| Crystal | Space group | Functional | Remark | Result |
|---|---|---|---|---|
| aluminum phosphate (0001) [P3_121] on top of MgMoN2(0001) [P6_3/mmc] | - | r2SCAN+rVV10 with HSE06 band edges | - | valence-band edge of AlPO4 above that of MgMoN2 -5.87 eV; conduction-band edge of AlPO4 above that of MgMoN2 0.695 eV |
| SrNi2Si3 | Cmcm | r2SCAN | metallic, and in good metals electrons carry most of the heat | B/G ratio 2.05; longitudinal speed of sound 6.22 km/s; shear-wave speed c_s 3.38 km/s; Debye sound velocity v_D 3.77 km/s; Debye temperature 452 K; minimum lattice contribution to the thermal conductivity 1.2 W/(m·K) |